Crystal; Symmetry; Theory; Absorption of a small sphere in water (400 to 700 nm) [μm²/μm³]; Absorption of a small sphere in water (700 to 1350 nm) [μm²/μm³]
Ca2Ru2Al; Immm; DFT (r2SCAN); 16; 4.8
Au3CaIn3; Pmmn; DFT (r2SCAN); 17; 3.2
SrAg3Ga9; C2/m; DFT (r2SCAN); 8.5; 2.1
MgScZn; P-62m; DFT (r2SCAN); 26; 4.4
BCa2InPd6; C2/m; DFT (r2SCAN); 21; 6.8
HfIr6Zn5; Cmmm; DFT (r2SCAN); 15; 7.8
Ni2PTe2; P63/mmc; r2SCAN+rVV10; 18; 5.4
NiRhY4; C2/c; DFT (r2SCAN); 18; 6.9
BaIr2B2; I4/mmm; DFT (r2SCAN); 14; 8.3
Ca3Ga5; Cmcm; DFT (r2SCAN); 11; 4.3
Al2GaPd2; P-3m1; DFT (r2SCAN); 20; 6.7
AuCuGa; P4_2/mmc; DFT (r2SCAN); 17; 4.8
Nb5Ru6Ge; Immm; DFT (r2SCAN); 7.2; 2.9
Au2BaGa2Sr; P-3m1; DFT (r2SCAN); 42; 7.8
HfSb2Sn4Zr2; C2; DFT (r2SCAN); 11; 3.8
Au2PtY; I4/mmm; DFT (r2SCAN); 14; 7.0